{"formula": "orthorhombic strontium orthoplumbate", "sg": "Pbam", "xc": "a calculation of effective masses (r2SCAN on HSE06's structure, without spin-orbit coupling)", "smallest principal effective mass of holes [m0]": 2.48, "effective hole mass mh* along the direction of largest mass [m0]": 6.90, "splitting between the top two valence bands at the VBM [eV]": 0.11, "min[E_CB2(k) − E_CB1(k)] for k near the CBM (r2SCAN) [eV]": 1.03, "minimum energy spacing between the highest and second-highest valence bands near the band edge [eV]": 0.00}